Simulation summary

At the MACE-MPA-0 (machine-learned potential) level, orthorhombic Li$_2$TaNbO$_6$ in Imm2 shows a volume per atom of 12.9 Å³ per atom.
At the HSE06 level, monoclinic La$_3$Bi$_6$SbAs$_2$ in C2/m ((010)-plane biaxial strain: +1%) shows a theoretical bandgap of 0.00 eV.
At the r2SCAN+U level, monoclinic NaLaCoWO$_6$ in P2$_1$ shows a slope of E$_g$ versus pressure of -22.4 meV/GPa, a theoretical hydrostatic deformation potential of the gap (dE_g/dlnV) of 3.12 eV, a theoretical derivative of the smallest direct gap with respect to ln V of 2.90 eV, a d ln μ/d ln V of the magnetic moment μ of 0.02 and an inverse volume compressibility of 139 GPa.
At the r2SCAN level, tetragonal Rh$_4$AuCd$_3$ in P4/mmm shows a mass per unit volume of 12.08 g/cm3, an average nearest-neighbor distance of 2.758 Å, a cell length a of 4.521 Å, a cell length c of 6.360 Å and a ⟨d⟩ from the Cd site to its 8 NNs of 2.768 Å.
According to r2SCAN + spin-orbit coupling, cubic ZrCoRuSn in F$\bar{4}$3m has a magneto-crystalline anisotropy energy density K$_{MCA}$ of -0.35 MJ/m³ and a MCA energy of -0.14 meV per magnetic atom.
At the r2SCAN level, SrPd2Au10 in Fmmm shows a spectral reflectance R(λ) at 450 nm of 49 %, a spectral reflectance R(λ) at 550 nm of 55 %, a spectral reflectance R(λ) at 633 nm of 59 % and a spectral reflectance R(λ) at 650 nm of 60 %.
According to r2SCAN+rVV10, trigonal HgAs$_2$O$_6$ in P$\bar{3}$1m has a mass per unit volume of 7.25 g/cm3, an energy relative to competing phases of -71 meV atom⁻¹ and an E$_{coh}$ per atom of 3.87 eV atom⁻¹.
According to HSE06+BSE, SiH3F2NOS in P-1 (at 0.5 GPa) has a lowest direct exciton binding energy of 2.576 eV, an energy of the first bright exciton of 5.489 eV and an index of refraction at 589 nm (excitons included) of 1.668.
According to r2SCAN with HSE06 band edges, a Mg-on-Al substitution in monoclinic CuAlTeS in Cc has an E(0/-) - E$_{VBM}$ of 0.07 eV and an E$_{CBM}$ - E(0/-) of 2.41 eV.
According to HSE06, a monoclinic KAg$_3$Te$_2$(110) slab in C2/m (4.3 Å thick layer) has a valence band maximum below the vacuum level of 4.95 eV.
At the r2SCAN level, Rb2InGaH4 in Amm2 (on the lattice of K2InGaH4) shows a lowest q = 0 optical phonon frequency ν$_{opt}$ (minus sign if imaginary) of 73.24 cm^-1.
At the r2SCAN level, orthorhombic Zr$_3$NiSi$_2$ in Pnma shows an interband part of Im ε(ω) at a photon energy of 3 eV of 13 and an interband part of Im ε(ω) at a photon energy of 5 eV of 9.7.
At the r2SCAN+rVV10 with HSE06 band edges level, P63mc CdS(10-10) on Pm-3m KMgF3(100) shows a valence band step from KMgF$_3$ to CdS of 3.33 eV and a conduction band step from KMgF$_3$ to CdS of -4.27 eV.
According to MS1, Ga substituting for Ge in GeSi11 in C222 (1 in 4) has a theoretical largest E$_g$ near the Fermi energy of 1.041 eV and a theoretical energy gap between occupied and unoccupied states of 0.000 eV.
According to r2SCAN, orthorhombic Sc$_4$TeS$_2$ in Cmcm has a bare intraband plasma frequency ħω_p of 2.38 eV, a lowest principal unscreened plasma frequency of 1.83 eV, a lowest plasmon energy ħω_pl of 18.03 eV, a −ε$_1$/ε$_2$ at 633 nm of 0.30, a solar absorptivity of the opaque material of 45 % and a luminous transmittance T$_{lum}$ for a 10 nm thin film of 38 %.
According to r2SCAN+rVV10, K6YbI8 in Fm-3m has a theoretical bandgap of 1.05 eV.